Computed values

When the (10-1) surface plane of NiP4O11 (space group No. 14) (top layer a half-occupied layer of O, then a half-occupied layer of O, PO, P, PO, a half-occupied layer of O, 2 O, a half-occupied layer of O, 2 O, O, P, Ni, Ni, P, O, 2 O, 2 O, 2 O, 2 O, PO, P, PO, PO, P, PO, 2 O, 2 O, 2 O and 2 O, from the bulk band edges) is calculated with HSE06, the surface ionization energy is 9.85 eV.
We ran GGA-PBEsol on the (100) surface plane of TiGeO4 (space group No. 119) (9.3-Å-thick slab) and found that its surface ionization energy is 6.99 eV.
We ran r²SCAN on the (10-2) surface plane of Ca4GaNbO8 (space group No. 14) (top layer Ca, then O, from the bulk band edges) and found that its surface ionization energy is 3.93 eV.
We ran r2SCAN+rVV10 on the (001) surface plane of Pb4SSe3 (space group No. 11) (12.1-Å-thick slab) and found that its surface ionization energy is 4.57 eV.
We ran HSE06 on the (010) surface plane of BaTiO3 (space group No. 20) (top layer 2 O, then Ba2Ti2O2, from the bulk band edges) and found that its surface ionization energy is 5.66 eV.
When the (001) surface plane of Sr2Cu3O5 (space group No. 71) (top layer SrO, then CuO, from the bulk band edges) is calculated with HSE06, the surface ionization energy is 3.89 eV.
When the (010) surface plane of Sr2BiInSe5 (space group No. 36) (top layer Se, then Se, from the bulk band edges) is calculated with HSE06, the surface ionization energy is 6.12 eV.
When the (100) surface of pyrite-type ZnSe2 (space group Pa-3) is calculated with r2SCAN+rVV10, the surface ionization energy is 5.18 eV.
When the (100) surface of Sr2Sb (space group I4/mmm) (4.9 Å film) is calculated with LDA, the surface ionization energy is 2.44 eV.
When the (001) surface plane of La2Mn2O3Se2 (space group No. 139) (top layer a half-occupied layer of Se, then La, from the bulk band edges) is calculated with HSE06, the surface ionization energy is 5.94 eV.
When the (10-10) surface of La3AgSnS7 (space group P63) (ending in S over S and La, from the bulk band edges) is calculated with r²SCAN, the surface ionization energy is 5.96 eV.
When the (101) surface of SrRh2F11 (space group I4/mcm) (ending in F over F and F, from the bulk band edges) is calculated with r²SCAN, the surface ionization energy is 8.10 eV.
We ran HSE06 on the (102) surface plane of Zn2OSe (space group No. 122) (top layer Zn, then Zn2O2Se2, from the bulk band edges) and found that its surface ionization energy is 6.32 eV.
We ran HSE06 on a (110) slab of LiCl (thickness ~12 Å, Na replacing the outermost Li atoms) and found that its ionization energy is 6.02 eV.
We ran r2SCAN+D3(BJ) on the (110) surface plane of Sr2Zr3O8 (space group No. 12) (11.2-Å-thick slab) and found that its surface ionization energy is 5.80 eV.
When the (100) surface of SrGa2O4 (space group P21/c) (ending in O over Sr, from the bulk band edges) is calculated with r²SCAN, the surface ionization energy is 6.31 eV.
We ran r²SCAN on the (001) surface plane of BeCdGe2As4 (space group No. 82) (top layer a half-occupied layer of As, then CdGe, from the bulk band edges) and found that its surface ionization energy is 5.07 eV.
We ran r²SCAN on the (101) surface of BaF4 (space group P21/m) (ending in 0.5 F (out of 2 F) over 1.5 F (out of 2 F) and Ba, from the bulk band edges) and found that its surface ionization energy is 8.34 eV.
We ran HSE06 on the (001) surface of RbAuO (space group I4/mmm) (ending in RbAuO over RbAuO, from the bulk band edges) and found that its surface ionization energy is 4.62 eV.
When the (110) surface plane of CaYAuGe (space group No. 216) (5.0-Å-thick slab) is calculated with HSE06, the surface ionization energy is 3.41 eV.
We ran r²SCAN on the (010) surface plane of PbS (space group No. 11) (8.0-Å-thick slab) and found that its surface ionization energy is 5.23 eV. When PbS (Fm-3m) is measured, the surface ionisation energy is 5 eV (photoemission threshold).
We ran r2SCAN+rVV10 on the (0001) surface plane of GeSb4Se7 (space group No. 164) (top layer Se, then Sb, Se and Sb, from the bulk band edges) and found that its surface ionization energy is 5.08 eV.
When the (112) surface plane of CuO (space group No. 131) (top layer CuO, then CuO, from the bulk band edges) is calculated with HSE06, the surface ionization energy is 5.82 eV. In the lab, CuO (C2/c) shows a surface ionisation energy of 5.3 eV.
We ran HSE06 on the (103) surface plane of anti-Ruddlesden–Popper Ca4As2O (space group No. 139) (top layer a half-occupied layer of Ca, then As, from the bulk band edges) and found that its surface ionization energy is 2.32 eV.
When the (101) surface plane of CaNiP2O7 (space group No. 2) (top layer 2 O, then Ni, from the bulk band edges) is calculated with HSE06, the surface ionization energy is 8.78 eV.
We ran HSE06 on the (110) surface plane of cubic K3Sb (top layer K3Sb, then K3Sb, from the bulk band edges) and found that its surface ionization energy is 3.23 eV. In experiments on K3Sb (phase not stated), the surface ionisation energy is 2.6 eV (film, photoelectric threshold energy, photoemission threshold).
When the (001) surface plane of Ni2V2O7 (space group No. 14) (top layer O (out of NiVO), then a half-occupied layer of O, NiV (out of NiVO) and O, from the bulk band edges) is calculated with HSE06, the surface ionization energy is 8.88 eV.
We ran HSE06 on the (010) surface plane of Cu2SiTe3 (space group No. 9) (top layer CuSiTe2, then Cu2Te2, from the bulk band edges) and found that its surface ionization energy is 4.92 eV.
When the (010) surface plane of AgCdAlTe3 (space group No. 9) is calculated with r²SCAN, the surface ionization energy is 5.05 eV.
We ran HSE06 on the (010) surface plane of MgZn2Se3 (space group No. 9) (top layer Zn2Se2, then MgZnSe2, from the bulk band edges) and found that its surface ionization energy is 6.59 eV.
We ran HSEsol on the (100) surface plane of Ga3NP2 (space group No. 119) (3.6-Å-thick slab) and found that its surface ionization energy is 5.61 eV.
We ran HSE06 on the (001) surface plane of Ba(AsF6)(BF4) (space group No. 62) (top layer a half-occupied layer of F, then 2 F, As, a half-occupied layer of F and 2 F, from the bulk band edges) and found that its surface ionization energy is 11.23 eV.